Calculated properties

r²SCAN+U gives double perovskite Ca$_{2}$NiWO$_{6}$ a first-neighbor distance r(W–O) of 1.92 Å, a first-neighbor distance r(Ni–O) of 2.06 Å and a first-neighbor distance r(Ca–O) of 2.32 Å.

r2SCAN predicts that cubic Sm$_{3}$Os$_{4}$Ge$_{13}$ in Pm-3n, cubic has a first-neighbor distance r(Os–Ge) of 2.50 Å, a d$_{NN}$(Ge–Ge) of 2.62 Å and a first-neighbor distance r(Sm–Os) of 3.21 Å.

r2SCAN gives Li4Sr2PbGe in Pmm2 a d$_{NN}$(Li–Li) of 2.60 Å, a first-neighbor distance r(Li–Ge) of 2.70 Å, a first-neighbor distance r(Li–Pb) of 2.84 Å and a first-neighbor distance r(Sr–Ge) of 3.30 Å.

r2SCAN predicts that orthorhombic V$_{2}$Pd$_{6}$Au in Fmmm, orthorhombic has a first-neighbor distance r(V–Pd) of 2.68 Å and a first-neighbor distance r(Pd–Au) of 2.73 Å.

r2SCAN gives tetragonal La$_{3}$In$_{2}$ in P4/mbm, tetragonal a d$_{NN}$(In–In) of 2.91 Å and a first-neighbor distance r(La–In) of 3.36 Å.

r2SCAN predicts that KLiTiF6 in P312 has a first-neighbor distance r(Ti–F) of 1.87 Å, a first-neighbor distance r(Li–F) of 2.02 Å and a first-neighbor distance r(K–F) of 2.65 Å.

r2SCAN predicts that hexagonal ScMnGa in P6$_{3}$/mmc, hexagonal has a first-neighbor distance r(Mn–Ga) of 2.58 Å and a first-neighbor distance r(Sc–Mn) of 3.00 Å.

r²SCAN+rVV10 predicts that monoclinic CsMgSbS$_{3}$ in P2$_{1}$/m, monoclinic has a first-neighbor distance r(Mg–S) of 2.43 Å, a first-neighbor distance r(Sb–S) of 2.44 Å and a first-neighbor distance r(Cs–S) of 3.49 Å.

r2SCAN gives tetragonal La$_{2}$ScSnC in P4/mmm, tetragonal a first-neighbor distance r(Sc–C) of 2.31 Å, a first-neighbor distance r(La–C) of 2.63 Å and a first-neighbor distance r(La–Sn) of 3.50 Å.

r²SCAN+rVV10 predicts that orthorhombic Ba$_{2}$CeHgSe$_{5}$ in Cmc2$_{1}$, orthorhombic has a first-neighbor distance r(Hg–Se) of 2.55 Å, a first-neighbor distance r(Ce–Se) of 2.79 Å and a first-neighbor distance r(Ba–Se) of 3.22 Å.

r2SCAN predicts that trigonal K$_{2}$FeS$_{2}$F in P-3m1, trigonal has a first-neighbor distance r(Fe–S) of 2.50 Å, a first-neighbor distance r(K–F) of 2.65 Å and a first-neighbor distance r(K–S) of 3.12 Å.

r²SCAN+U predicts that monoclinic Rb$_{2}$MgV$_{3}$F$_{12}$ in C2/m, monoclinic has a first-neighbor distance r(V–F) of 1.91 Å, a first-neighbor distance r(Mg–F) of 1.97 Å and a first-neighbor distance r(Rb–F) of 3.04 Å.

r²SCAN+rVV10 gives cubic Ce$_{4}$As$_{3}$ in I-43d, cubic a first-neighbor distance r(Ce–As) of 3.00 Å.

r2SCAN predicts that TaAu3 in P-6m2 has a first-neighbor distance r(Ta–Au) of 2.84 Å and a d$_{NN}$(Au–Au) of 2.94 Å.

r²SCAN+U predicts that monoclinic La$_{2}$ZnVO$_{6}$ in P2$_{1}$/c, monoclinic has a first-neighbor distance r(V–O) of 1.87 Å, a first-neighbor distance r(Zn–O) of 2.08 Å and a first-neighbor distance r(La–O) of 2.42 Å.

r²SCAN+rVV10 predicts that tetragonal Sr$_{2}$Au$_{2}$Bi in P4/mbm, tetragonal has a d$_{NN}$(Au–Au) of 2.77 Å, a first-neighbor distance r(Sr–Au) of 3.13 Å and a first-neighbor distance r(Au–Bi) of 3.33 Å.